Calculated properties

r²SCAN predicts that V6MoRu5 [Cmmm] has an elastic constant (C44) of 107 GPa, an elastic constant (C55) of 103 GPa and an elastic constant (C66) of 129 GPa.
r²SCAN predicts that monoclinic La₄Pt₂Rh [C2/m, No. 12] has an elastic constant (C44) of 16.6 GPa, an elastic constant (C55) of 9.8 GPa, an elastic constant (C66) of 18.5 GPa, an elastic constant (C15) of 4.7 GPa, an elastic constant (C25) of -2.2 GPa and an elastic constant (C35) of 6.0 GPa.
r²SCAN gives monoclinic InS₈Zr₅ [C2/m, No. 12] an elastic constant (C46) of 5.2 GPa.
r²SCAN gives triclinic NiPt₂Si₂ [P1̄, No. 2] an elastic constant (C44) of 46.5 GPa, an elastic constant (C55) of 18.4 GPa, an elastic constant (C66) of 80.7 GPa, an elastic constant (C14) of 2.8 GPa, an elastic constant (C15) of -4.2 GPa and an elastic constant (C16) of -0.8 GPa.
r²SCAN predicts that orthorhombic F₂La₃NbO₄Se₂ [Pnma, No. 62] has an elastic constant (C44) of 57.9 GPa, an elastic constant (C55) of 34.7 GPa and an elastic constant (C66) of 58.8 GPa.
r²SCAN predicts that orthorhombic InPd₃Sr₄ [Pmm2, No. 25] has an elastic constant (C44) of 13.4 GPa, an elastic constant (C55) of 19.3 GPa and an elastic constant (C66) of 19.9 GPa.
r²SCAN predicts that monoclinic BaHf₂O₅ [C2/m, No. 12] has an elastic constant (C46) of -13.3 GPa.
r²SCAN+rVV10 gives monoclinic CuZrF₆·4H₂O [P2₁/c, No. 14] an elastic constant (C11) of 29.7 GPa, an elastic constant (C12) of 16.2 GPa, an elastic constant (C13) of 18.4 GPa, an elastic constant (C22) of 70.1 GPa, an elastic constant (C23) of 6.7 GPa and an elastic constant (C33) of 48.6 GPa.
r²SCAN+U predicts that trigonal AlF₆InMn [P312, No. 149] has an elastic constant (C11) of 79.8 GPa, an elastic constant (C12) of 53.7 GPa, an elastic constant (C13) of 25.2 GPa, an elastic constant (C33) of 39.4 GPa, an elastic constant (C44) of 10.0 GPa and an elastic constant (C15) of 3.7 GPa.
r²SCAN predicts that monoclinic Cu₂HfSeTe₂ [C2/m, No. 12] has an elastic constant (C46) of 0.5 GPa.
r²SCAN predicts that orthorhombic B₅Ir₂Mo₂Pt [Imm2, No. 44] has an elastic constant (C11) of 493 GPa, an elastic constant (C12) of 186 GPa, an elastic constant (C13) of 170 GPa, an elastic constant (C22) of 601 GPa, an elastic constant (C23) of 202 GPa and an elastic constant (C33) of 464 GPa.
r²SCAN+rVV10 gives monoclinic Rb₃Sb₂ScTe₆ [C2/m, No. 12] an elastic constant (C44) of 21.8 GPa, an elastic constant (C55) of 21.8 GPa, an elastic constant (C66) of 22.3 GPa, an elastic constant (C15) of -11.0 GPa, an elastic constant (C25) of 11.0 GPa and an elastic constant (C35) of 0.1 GPa.
r²SCAN gives orthorhombic germanium oxide (GeO₂) [Pna2₁, No. 33] an elastic constant (C44) of 39.8 GPa, an elastic constant (C55) of 13.2 GPa and an elastic constant (C66) of 25.6 GPa.
r²SCAN+rVV10 predicts that anti-Th3P4-type Bi₃Nd₄ has an elastic constant (C11) of 118 GPa, an elastic constant (C12) of 28.9 GPa and an elastic constant (C44) of 24.7 GPa.
r²SCAN gives triclinic In₂La₆NiRh [P1̄, No. 2] an elastic constant (C11) of 63.8 GPa, an elastic constant (C12) of 37.8 GPa, an elastic constant (C13) of 31.3 GPa, an elastic constant (C22) of 63.5 GPa, an elastic constant (C23) of 41.9 GPa and an elastic constant (C33) of 62.4 GPa.
r²SCAN predicts that orthorhombic CaCu₂GaZn [Imm2, No. 44] has an elastic constant (C44) of 25.2 GPa, an elastic constant (C55) of 22.2 GPa and an elastic constant (C66) of 17.3 GPa.